Q: What does r²SCAN give for the (201) surface of Fe2NiB (Pnma) (remark: perhaps lowered by a distortion)?
A: The surface formation energy is 2.48 J/m2.

Q: What does GGA-PBEsol give for SiNbC2 (I41/amd) (remark: without LO-TO splitting)?
A: The ω_max(Γ) is 703 cm⁻¹.

Task: estimate the HSE result for tetragonal LaFeGe3 (No. 107) (-2.25% (001) biaxial strain, out-of-plane dimension fixed).
Answer: lowest zone-center optical phonon frequency (negative if imaginary) 111.1 cm⁻¹

Task: estimate the r²SCAN result for rhombohedral Li6BiSb (No. 166).
Answer: volume per atom 18.1 Å³ per atom

Task: estimate the r2SCAN+U+rVV10 result for cubic Rb2MnSnBr6 (No. 225).
Answer: calculated smallest valence-to-conduction band separation at the same k-point 2.38 eV and calculated energy gap including spin-orbit interaction 2.26 eV

Q: What does a learned potential (on structures that it relaxed and DFT didn't) give for monoclinic MnBO3 (No. 15) (ion: Cu, by: interstitial, directions: 1)?
A: The MLIP migration barrier of interstitial Cu along the lowest-energy path is 0.283 eV.

Q: What does HSE06 + spin-orbit coupling give for the interface of InxAl1−xAs (x = 0.75) with InAs1−xPx (x = 0.5) (substrate: In0.75Ga0.25As(001))?
A: The conduction-band edge of InAs0.5P0.5 above that of In0.75Al0.25As is -0.102 eV, the valence-band edge of In0.75Al0.25As above that of InAs0.5P0.5 is 0.065 eV, the calculated Eg(In0.75Al0.25As) is 0.853 eV and the calculated Eg(InAs0.5P0.5) is 0.816 eV.

Task: estimate the r2SCAN + spin-orbit coupling result for monoclinic Ag2MgSiSe3S (No. 8).
Answer: valence-band spin splitting 8 meV, valence-band linear Rashba/Dresselhaus spin-splitting coefficient 0.14 eV Å, conduction-band spin splitting Δc 0.00 meV and conduction-band spin-splitting coefficient α 0.07 eV Å

Task: estimate the r²SCAN result for TaPt6Cu2 (P-31m).
Answer: G 68 GPa and Young's modulus E 185 GPa

Q: What does r²SCAN give for MnCoGa2 (P4/mmm)?
A: The Mn 3d partial density of states at the Fermi level per eV per Mn atom is 0.50, the Co 3d partial density of states at the Fermi level per eV per Co atom is 0.61, the Ga 4s partial density of states at the Fermi level per eV per Ga atom is 0.017 and the Ga 4p partial density of states at the Fermi level per eV per Ga atom is 0.17.

Q: What does r2SCAN+rVV10 give for HoBi (Fm-3m)?
A: The Ho 5d partial density of states at the Fermi level per eV per Ho atom is 0.14, the Bi 6s partial density of states at the Fermi level per eV per Bi atom is 0.001 and the Bi 6p partial density of states at the Fermi level per eV per Bi atom is 0.082.

Q: What does r²SCAN give for FeCoGa (P-3m1)?
A: The ρ is 8.54 g/cm³, the decomposition energy (negative if stable) is 75 meV atom⁻¹, the cohesive energy per atom is 4.21 eV per atom and the total DOS at the Fermi energy is 0.44 per eV per atom.

Q: What does HSE06 + spin-orbit coupling give for mobile electrons in tetragonal strontium trisulfide (No. 113)?
A: The maximum S²σ/τ at 300 K for abs(S) ≥ 100 μV/K is 7.5 ×10¹⁰ W/(m K² s).

Task: estimate the r²SCAN result for Sc4Mn2Cu3C3 (C2/c).
Answer: mean atoms-in-molecules (AIM) basin volume for Sc 10.5 Å3, mean atoms-in-molecules (AIM) basin volume for Mn 11.2 Å3, mean atoms-in-molecules (AIM) basin volume for Cu 20.5 Å3 and mean atoms-in-molecules (AIM) basin volume for C 14.0 Å3

Q: What does GGA-PBEsol give for cubic Ag4SnBi (No. 216)?
A: The DOS near EF (about ±0.2 eV) is 0.362 states/eV per atom.

Task: estimate the r²SCAN result for the (100) surface plane of orthorhombic ZnBeSe2 (No. 33) (outermost layer ZnBeSe2, subsurface ZnBeSe2).
Answer: surface formation energy 0.43 J/m2

Task: estimate the r²SCAN result for HfSi2 on Si(001), with segregated Zn.
Answer: specific interfacial energy 1.11 J/m2

Q: What does r²SCAN give for tetragonal Ba5Ga2Bi (No. 140)?
A: The net spin magnetic moment including spin–orbit interaction is 2.42 μB per formula unit.

Q: What does mTASK give for GaBr2 (Cm) (on the lattice of GaI2) (remark: doubtful)?
A: The electron effective mass m* is 4.35 m_e.

Task: estimate the r²SCAN result for hexagonal NaPd6Si4 (No. 187).
Answer: number of electrons in occupied 4d states per Pd atom 9.3, band center ε_4d − EF of occupied Pd states -4.14 eV, number of electrons in occupied 3p states per Si atom 2.8 and band center ε_3p − EF of occupied Si states -4.22 eV

Q: What does GGA-PBEsol give for tetragonal Hf2NbCN2 (No. 139)?
A: The lowest zone-center optical phonon frequency (negative if imaginary) is 122.4 cm⁻¹, the phonon-induced electrical resistivity parallel to the basal plane at 300 K is 12.62 μΩ-cm, the phonon-induced electrical resistivity in the c direction at 300 K is 49.48 μΩ-cm, the total EPC strength λ is 0.600 and the average distance an electron travels between collisions at 300 K is 5.588 nm.

Task: estimate the r²SCAN result for ZrNi9Zn2 (R-3m).
Answer: modulus of the zinc nuclear quadrupole coupling e²Qq/h 0.561 MHz and highest nuclear quadrupole resonance frequency of zinc 0.168 MHz

Q: What does r2SCAN+rVV10 give for triclinic C15H6F3NO6S (No. 2)?
A: The E_hull is 316 meV atom⁻¹, the cohesive energy per atom is 5.39 eV per atom and the ρ is 1.85 g/cm³.

Q: What does r2SCAN+rVV10 give for Cs5AsS4Br2 (Amm2)?
A: The calculated band gap Eg is 2.53 eV.